First-principles data

GaIn₂N₃ [Amm2]
functional: DFT-HSE06
calculated lowest direct bandgap: 1.183 eV

Pd3Au2Zn2 [R-3m]
functional: DFT-r2SCAN
calculated VBM–CBM gap: 0.0 eV